DFT results

[r2SCAN] LiMoCl₆ (R3̄, No. 148): minimum optical phonon frequency ω_min at the Γ point (imaginary modes negative) = -357.5 cm-1
[PBEsol] In₂Ga₂BN₅ (I4̄m2, No. 119): minimum optical phonon frequency ω_min at the Γ point (imaginary modes negative) = -262.0 cm-1